[DFT-r2SCAN] O9Rb9Ti2 [P-1, #2]: cell volume = 885.6 Å³, number of atoms in the cell = 40
[PET-OMat-S (machine-learned potential)] CoGeNi [P-62m, #189]: volume of the unit cell (9 atoms) = 106.7 Å³
[DFT (LDA)] FeSb2 [I4/mcm]: unit cell volume (Z = 4) = 230.5 Å³
[GAM] Au2Cu2In2PdPt [C222, #21]: conventional cell volume (Z = 2) = 273.8 Å³, volume per atom = 17.11 Å³